According to r2SCAN meta-GGA, Cr4CoNiB4 (Pmmm) (+1% biaxial strain in the (100) plane) has a maximum distance from Co to its first-shell neighbors of 1.994 Å and a strain component in the direction normal to (100) of -0.886 %.